First-principles data

formula  symmetry  case  method  remark  formation energy [eV]
galena (lead sulfide)  Fm3̄m, No. 225  neutral missing Pb atom, under lead-rich conditions  r2SCAN+rVV10  -  1.93
tetragonal Mg₂Pd  I4₁/amd, No. 141  neutral missing Pd atom, 48-atom host supercell, Mg-rich regime  PBEsol  -  0.31
orthorhombic rubidium hydrosulfide (RbHS)  Cmcm, No. 63  neutral S self-interstitial, 24-atom cell, μ_i = μ_i(pure element)  MS0  doubtful: it includes the strain energy of another functional's geometry  0.51
tetragonal BiIn₃Te₄  I4/mmm, No. 139  neutral missing In atom (site 2 of 2), 32-atom cell, μ_i = μ_i(pure element)  PBEsol  -  0.36
triclinic BrCl₃CuFe  P1, No. 1  neutral Fe-on-Cu antisite defect, 24-atom cell, μ_i = μ_i(pure element)  r2SCAN  doubtful: it includes the strain energy of another functional's geometry  -0.08
Tl7Ru8O28  R-3m  neutral O vacancy, O-rich  r2SCAN  -  0.11